Computed values

We ran LDA on Cd2Be2S3Te (P3m1, no. 156) and found that its cell volume is 163.7 Å³ and its number of formula units Z is 1.